Simulation summary

compound; space group; functional; electron mobility (μ_e) of the cell's absorber [cm2/V·s]; hole drift mobility in the PV cell [cm2/V·s]
SrZnAsF; P4/nmm; AMSET (on r²SCAN's bands); 93.6; 24.5
Cu2MgSiTe3S; Cm; AMSET (on r²SCAN's bands); 239.5; 117.7